Computed values

At the r2SCAN meta-GGA level, SrPbZr2S6 (Pmc21) shows a volume of the unit cell (Z = 2) of 471.8 Å³. At the DFT (PBEsol) level, MgGa2SiAs4 (C2) shows a cell volume (16 atoms) of 369.4 Å³. At the r2SCAN meta-GGA level, CoIrPt8 (P4/m) shows a unit cell volume (10 atoms) of 148.5 Å³. According to r2SCAN meta-GGA, RhAs (P63/mmc) has a volume of the unit cell of 64.52 Å³ and a number of formula units Z of 2. At the PBE+rVV10L level, zinc-blende GaAs (F-43m) shows a unit cell volume of 187.4 Å³, a number of formula units Z of 4 and a volume per atom of 23.43 Å³. According to DFT (PBEsol), Pb3ZrTiRuO9 (Amm2) has a unit cell volume of 386.9 Å³, a number of formula units Z of 2 and a volume per atom of 12.90 Å³. At the r2SCAN meta-GGA level, BiFeB2O6 (R-3) (remark: not the ground state) shows a conventional cell volume (hexagonal axes) of 324.9 Å³, a number of formula units Z of 3 and a volume per atom of 10.83 Å³. At the r2SCAN+rVV10 level, YAB (YAl3(BO3)4) (R32) shows a unit cell volume (hexagonal axes, Z = 3) of 535.8 Å³. According to PBE+D3, Ba5CdO6 (Pmmm) has a cell volume of 239.0 Å³ and a number of atoms in the cell of 12. According to r2SCAN meta-GGA, LiPd6Bi (P4/mmm) has a unit cell volume (Z = 1) of 126.7 Å³ and a volume per atom of 15.84 Å³. At the Stillinger-Weber (force field) level, Hg3Zn2Te5 (Imm2) shows a volume of the unit cell of 629.1 Å³ and a number of formula units Z of 2. At the r2SCAN meta-GGA level, MgCuZn3 (P1) shows a cell volume V of 438.6 Å³ and a number of atoms in the cell of 30. According to PET-OMat-S+D3(BJ) (machine-learned potential), InAsS2Se2 (C2) has a cell volume V of 317.0 Å³, a number of formula units Z of 2 and a volume per atom of 26.41 Å³. At the DFT (PBEsol) level, orthorhombic MgGeN2 (Pna21) shows a unit cell volume (16 atoms) of 188.7 Å³ and a volume per atom of 11.79 Å³. At the r2SCAN meta-GGA level, RhAg5Au3 (Imm2) shows a unit cell volume (Z = 2) of 304.6 Å³. At the HSE06 hybrid DFT level, AlGa3N2PAs (Cm) shows a unit-cell volume (16 atoms) of 252.3 Å³. According to DFT (PBEsol), CuCoCl3I (P1) has a cell volume of 162.2 Å³ and a number of formula units Z of 1. At the MS0 level, InAl3N2P2 (P3m1) shows a unit cell volume (8 atoms) of 132.9 Å³ and a volume per atom of 16.61 Å³. According to HSE06 hybrid DFT, Zn3In2O6 (P1) has a volume of the conventional unit cell of 556.6 Å³ and a number of formula units Z of 4. According to r2SCAN meta-GGA, CsKSb2SSe3 (P1) has a conventional cell volume of 295.8 Å³ and a number of formula units Z of 1. At the r2SCAN+rVV10 level, CdC2H3PO3·H2O (Pmn21) shows a volume of the unit cell (Z = 2) of 259.0 Å³. According to HSE06 hybrid DFT, MoSi2 (P4/mmm) has a cell volume V of 46.71 Å³ and a number of formula units Z of 1. At the r2SCAN meta-GGA level, CaAlO(BO3) (Ccc2) shows a volume of the unit cell (56 atoms) of 723.5 Å³ and a volume per atom of 12.92 Å³. At the r2SCAN meta-GGA level, Y6CoPd2 (P21/c) shows a volume of the conventional unit cell (Z = 2) of 471.4 Å³. At the r2SCAN meta-GGA level, Zr2S3 (R-3) shows a unit-cell volume (hexagonal axes, 30 atoms) of 632.9 Å³. At the r2SCAN+D4 level, In4Ga2P3Sb3 (Pmm2) shows a volume of the conventional unit cell (Z = 1) of 334.0 Å³. At the LDA+U level, Li8SnPbO8 (Amm2) shows a cell volume (Z = 2) of 376.4 Å³. At the PBE+U level, Cs2Ag3FeO4 (Ibam) shows a cell volume (Z = 4) of 817.6 Å³. According to r2SCAN+rVV10, SrSnSe2 (R-3m) has a unit cell volume (hexagonal axes, 12 atoms) of 349.8 Å³. According to r2SCAN+U, Y7Ni4ScF32 (Cm) has a unit-cell volume of 1126 Å³ and a number of formula units Z of 2. At the MACE-MPA-0 (machine-learned potential) level, La6BiO12 (R-3) shows a conventional cell volume (hexagonal axes) of 949.9 Å³, a number of atoms in the cell of 57 and a volume per atom of 16.67 Å³. According to DFT (PBEsol), AgCdSeF (P4/nmm) has a unit-cell volume (Z = 2) of 137.2 Å³ and a volume per atom of 17.15 Å³.